orthorhombic Ba₂In₂O₅ by r²SCAN -> net magnetisation 0.00 μB per formula unit
Mn2 S1 Se1 [P6̄m2] by PBEsol -> magnetic moment 0.00 μB/formula unit
Sn4AsSe3 [Pm-3m] by r²SCAN -> total spin moment 0.00 μB/formula unit
Ca2 Fe1 La1 O6 [R3̄] by PBE (remark: another spin order may be lower) -> magnetic moment 3.0 μB per formula unit
Co2 Fe1 Ti1 [Fm3̄m] by PBE -> magnetic moment per formula unit 5.37 μB
Bi8 I1 Ni8 S1 [P4] by r2SCAN+rVV10 -> magnetic moment per formula unit 0.00 μB
Ag1 Hg2 In1 Se4 [I4̄] by r2SCAN+rVV10 -> magnetic moment 0.00 μB per formula unit
B35 FeGe by r²SCAN (remark: other calculations of this phase find no net moment) -> net magnetic moment 2.17 μB/formula unit
Sc3 Tc1 [P6₃/mmc] by r2SCAN+rVV10 -> total magnetic moment 0.00 μB/formula unit
Ir8 Nb1 Ta1 [Amm2] by revTPSS -> magnetic moment 0.00 μB/formula unit
Co4AgSb12 [Im-3] by r²SCAN -> total magnetic moment per formula unit 0.00 μB
Ag1 Al1 Co1 [F4̄3m] by LAK (remark: not the ground state) -> magnetic moment 1.91 μB per formula unit
cubic antiperovskite Ca₃GeO by r²SCAN -> total spin moment 0.00 μB per formula unit
SrCaSi4 [P-3m1] by r²SCAN -> magnetic moment 0.00 μB/formula unit
Ca1 Ga1 In1 [Pnma] by r²SCAN -> magnetic moment 0.00 μB per formula unit
O1 Sc2 Sn1 [Pnma] by r2SCAN+rVV10 -> total magnetic moment per formula unit 0.53 μB
B4 Ca3 Mn3 O15 Y1 [Pm] by r2SCAN+U -> net magnetic moment 12.00 μB per formula unit
Al2 Co1 Cu1 [P4/mmm] by LDA -> total magnetic moment per formula unit 0.23 μB
Bi2 Sn3 Te6 [R3̄m] by r2SCAN+U -> total spin moment 0.00 μB/formula unit
Sb1 Sn1 Zr1 [Pnma] by PBEsol -> total spin moment 0.00 μB/formula unit
Nb₂Co₃Si Laves phase by r²SCAN (remark: the magnetic order is undecided) -> total magnetic moment 0.00 μB/formula unit
Co1 Ir2 S5 [Pmn2₁] by r2SCAN+rVV10 -> magnetic moment 0.00 μB per formula unit
Ge3 Mn10 Si3 [P6̄2m] by PBE -> total spin moment 24.93 μB per formula unit
In4 Mn1 Ni5 [P4/mmm] by PBEsol+SOC (remark: another spin order may be lower) -> net magnetic moment 4.02 μB/formula unit